{"compound": "monoclinic Si₅C₄Ge", "space_group": "#8", "method": "DFT-PBE", "cell volume [Å³]": 242.2, "number of formula units Z": 2}
{"compound": "tetragonal YPd₂Sn₂", "space_group": "#139", "method": "PET-MAD-S 1.6 (machine-learned potential)", "cell volume [Å³]": 218.3, "number of formula units Z": 2, "volume per atom [Å³]": 21.83}
{"compound": "monoclinic AgAu₂I₄", "space_group": "#5", "method": "DFT (r2SCAN)", "cell volume [Å³]": 494.5, "number of atoms in the cell": 14}
{"compound": "monoclinic Lu₂TaNbO₈", "space_group": "#3", "method": "MACE-MPA-0 (machine-learned potential)", "cell volume (12 atoms) [Å³]": 145.2, "volume per atom [Å³]": 12.10}
{"compound": "tetragonal TiV₂N", "space_group": "#129", "method": "DFT (r2SCAN)", "cell volume [Å³]": 92.95, "number of formula units Z": 2}
{"compound": "La3Y3Ta2O14", "space_group": "Pm", "method": "DFT (r2SCAN)", "cell volume [Å³]": 308.7, "number of atoms in the cell": 22}
{"compound": "hexagonal Ge₃C₂Si", "space_group": "#194", "method": "DFT-PBEsol", "cell volume (12 atoms) [Å³]": 152.3}
{"compound": "rhombohedral W₂Ru₃", "space_group": "#166", "method": "PET-OMat-S (machine-learned potential)", "cell volume (hexagonal axes, 15 atoms) [Å³]": 222.7}
{"compound": "monoclinic Hf₃ZrPd₄Ge₄", "space_group": "#6", "method": "r²SCAN+D3(BJ)+SOC", "cell volume [Å³]": 199.1, "number of formula units Z": 1, "volume per atom [Å³]": 16.59}
{"compound": "Ca3IrPt2Cd3", "space_group": "P-62m", "method": "DFT (r2SCAN)", "cell volume [Å³]": 196.5, "number of formula units Z": 1}
{"compound": "tetragonal KMnS₂", "space_group": "#119", "method": "PET-OMat-S (machine-learned potential)", "remark": "not the ground state", "cell volume (Z = 2) [Å³]": 187.5}
{"compound": "hexagonal Ag₃Sn", "space_group": "#187", "method": "PBE+D3", "cell volume [Å³]": 77.58, "number of atoms in the cell": 4}